Computed values

Sr8(CN2)Te7 (R-3m), Sb on Te's site by r²SCAN+rVV10, against HSE06's band edges → acceptor transition level relative to the valence band maximum 1.02 eV, depth ΔE of the deepest defect level from the closer of Ec and Ev 1.02 eV